{"formula": "Na2Ti2As2O", "sg": "I4/mmm", "xc": "r2SCANh", "volume of the conventional unit cell [Å³]": 250.9, "number of atoms in the cell": 14}
{"formula": "BeCoI4", "sg": "I-4", "xc": "r2SCAN+U+rVV10", "volume of the conventional unit cell [Å³]": 410.3, "number of atoms in the cell": 12}
{"formula": "NaAs", "sg": "P4/mmm, No. 123", "xc": "PET-OMat-S (machine-learned potential)", "volume of the conventional unit cell (Z = 1) [Å³]": 41.10}
{"formula": "Ca2PtGeP4", "sg": "P2/m, No. 10", "xc": "DFT-r2SCAN", "volume of the conventional unit cell [Å³]": 361.1, "number of atoms in the cell": 16, "volume per atom [Å³]": 22.57}
{"formula": "SnPtS3Se", "sg": "P3m1, No. 156", "xc": "r2SCAN+D3(BJ)", "volume of the conventional unit cell (Z = 1) [Å³]": 129.8}
{"formula": "La3CuO2S3", "sg": "Pnma", "xc": "HSEsol", "volume of the conventional unit cell (36 atoms) [Å³]": 672.8}
{"formula": "Li3ScBi2", "sg": "Pn-3m, No. 224", "xc": "r2SCAN+rVV10", "volume of the conventional unit cell [Å³]": 299.6, "number of formula units Z": 2}
{"formula": "Zr3Si", "sg": "P42/n, No. 86", "xc": "DFT-r2SCAN", "volume of the conventional unit cell [Å³]": 661.4, "number of atoms in the cell": 32}
{"formula": "LaTiO3 (lanthanum titanium trioxide)", "sg": "C2/m, No. 12", "xc": "MACE-MPA-0 (machine-learned potential)", "volume of the conventional unit cell (Z = 4) [Å³]": 305.8}
{"formula": "NiCuSn2", "sg": "P-3m1, No. 164", "xc": "DFT-PBE", "volume of the conventional unit cell [Å³]": 73.21, "number of formula units Z": 1}
{"formula": "L12 TiCo3", "sg": "Pm-3m, No. 221", "xc": "PET-OMat-S (machine-learned potential)", "volume of the conventional unit cell (Z = 1) [Å³]": 45.64}
{"formula": "Hf3ZrC4", "sg": "P4/mmm, No. 123", "xc": "DFT-r2SCAN", "volume of the conventional unit cell [Å³]": 101.1, "number of formula units Z": 1}
{"formula": "CoGa2F9", "sg": "C2/m", "xc": "r2SCAN+U", "volume of the conventional unit cell (Z = 2) [Å³]": 323.3}
{"formula": "SrIr2As2", "sg": "P3221, No. 154", "xc": "r2SCAN+rVV10", "volume of the conventional unit cell (Z = 3) [Å³]": 306.9}
{"formula": "Ag6HfF12", "sg": "R-3, No. 148", "xc": "DFT-r2SCAN", "volume of the conventional unit cell (hexagonal axes) [Å³]": 871.0, "number of formula units Z": 3}
{"formula": "C11b Zr2Pd", "xc": "OFR2", "volume of the conventional unit cell [Å³]": 117.7, "number of atoms in the cell": 6}
{"formula": "Nb2VMo", "sg": "Fm-3m", "xc": "DFT-r2SCAN", "volume of the conventional unit cell (Z = 4) [Å³]": 259.4, "volume per atom [Å³]": 16.21}
{"formula": "W3ReS6Se2", "sg": "Cm, No. 8", "xc": "PBE+D3(BJ)", "volume of the conventional unit cell (Z = 2) [Å³]": 426.7}
{"formula": "SrSbO2Cl", "sg": "Cmcm, No. 63", "xc": "DFT-r2SCAN", "volume of the conventional unit cell [Å³]": 376.4, "number of formula units Z": 4}
{"formula": "WMoSi4", "sg": "P4/mmm, No. 123", "xc": "PET-MAD-S 1.6 (machine-learned potential)", "volume of the conventional unit cell [Å³]": 79.83, "number of formula units Z": 1, "volume per atom [Å³]": 13.30}
{"formula": "ZrTi3Au4Al4", "sg": "C2/m, No. 12", "xc": "DFT-PBEsol", "volume of the conventional unit cell (24 atoms) [Å³]": 394.8, "volume per atom [Å³]": 16.45}
{"formula": "Ga2O3 (gallium(III) oxide)", "sg": "R3m, No. 160", "xc": "DFT-r2SCAN", "volume of the conventional unit cell (hexagonal axes) [Å³]": 152.8, "number of formula units Z": 3}
{"formula": "Cu3Au-type Ni3In", "xc": "DFT-r2SCAN", "volume of the conventional unit cell [Å³]": 50.60, "number of atoms in the cell": 4}
{"formula": "GaScBN3", "sg": "P3m1, No. 156", "xc": "DFT-r2SCAN", "volume of the conventional unit cell [Å³]": 63.59, "number of formula units Z": 1, "volume per atom [Å³]": 10.60}